{"compound": "Nb36PtSi23", "space_group": "Pmm2", "method": "DFT (r2SCAN)", "G-modulus [GPa]": 120, "E-modulus [GPa]": 300}